When the neutral V$_{\mathrm{Nb}}$ defect in TaNbW$_{2}$ (space group Pmmm, no. 47) (32-atom cell) is calculated with DFT-r2SCAN, the D(E) averaged from about 0.4 eV below to about 0.4 eV above E$_{F}$ is 0.706 states/eV per atom. We ran DFT-r2SCAN on interstitial Hf diffusion in AlN (wurtzite, charge state +2) (remark: this method missed its lab check) and found that its E$_{m}$ in the (0 0 1) plane is 2.44 eV.